r²SCAN run on YRuSi (space group Pnma, orthorhombic), 99Ru Mössbauer spectrum finished: ruthenium isomer shift referenced to metallic ruthenium = -0.25 mm/s, Mössbauer quadrupole coupling of ruthenium = 0.48 mm/s, EFG tensor eigenvalue Vzz for Ru = 6.23 ×10²¹ V/m², ηQ(Ru) = 0.21
r²SCAN run on LiBrO₄·H₂O (space group C2/c, monoclinic) finished: single-crystal elastic constant C46 = 0.8 GPa
HSE06 run on Fe₄CoNi₁₅ (space group P4/mmm, tetragonal), at p = 3 GPa finished: V/N = 11 Å³/atom
PBEsol run on UV₂ (space group P6/mmm, hexagonal) finished: V/N = 16 Å³/atom
r²SCAN run on (NH₄)₃Zn₅In₂F₁₅ (space group C2, monoclinic), (113̄) face finished: surface energy γ = 0.4 J/m^2
r²SCAN run on Fe₅B₃ (space group I4/mcm, tetragonal) finished: temperature derivative of thermal pressure in the a direction at 300 K = 4.7 MPa/K, b-axis thermal pressure coefficient at 300 K = 4.7 MPa/K, thermal pressure slope ∂Pth/∂T along c at 300 K = 5.3 MPa/K
r²SCAN+U+rVV10 run on Ag₂MnSnCl₆ (space group R3̄, rhombohedral) finished: n(Sn 5p) per atom summed over filled states = 1.3, n(Cl 3p) per atom summed over filled states = 5.6, normalized first moment of the occupied Cl 3p projected density of states about the VBM = -3.00 eV
r²SCAN run on TiAl0.25Ga0.75 (space group P4/mmm), random alloy finished: average first-neighbour Ti–Al interatomic distance = 2.82 Å, average first-neighbour Ti–Ga interatomic distance = 2.80 Å, average NN distance d(Al–Al) = 2.77 Å, average first-neighbour Al–Ga interatomic distance = 2.78 Å, average NN distance d(Ga–Ga) = 2.81 Å
r²SCAN run on Ca₃Ga₂ (space group Immm, orthorhombic) finished: volume-normalized absorption cross section of a small nanosphere in water (400–700 nm) = 29 μm²/μm³, volume-normalized absorption cross section of a small nanosphere in water (700–1350 nm) = 6.2 μm²/μm³
r²SCAN run on Ca₂MoO₅ (space group C2, monoclinic) (remark: signs depend on the cell's orientation) finished: electro-optic coefficient r63 = -0.04 pm/V, electro-optic coefficient r41 = -0.04 pm/V
HSE06 run on AgScSeS (space group R3m, rhombohedral), in the unit cell of AgInSeS finished: average nearest-neighbor distance ⟨dNN⟩ = 2.703 Å, average nearest-neighbor distance at the 6-coordinate Sc site = 2.673 Å
HSEsol run on YCr₂AlO₆ (space group R3, rhombohedral), R3 chemical order, 50% hetero-pairs (remark: not the ground state) finished: net magnetization = 0.6 μB/atom
r²SCAN run on La₂RuAuC (space group P4/mmm, tetragonal) finished: V/N = 22 Å³/atom
r²SCAN run on Ti2Ni (space group Fd-3m), (100) surface finished: surface energy γ = 2.2 J/m^2
PBEsol run on Ti₂NbWC₃ (space group Cm, monoclinic) finished: V/N = 11 Å³/atom
r²SCAN+rVV10 with HSE06 band edges run on vertical In2Se3-tet/WS₂ heterostructure of monolayers (remark: this method failed a lab check: barrier for holes) finished: valence band offset of the bottom layer with respect to the top layer = -0.367 eV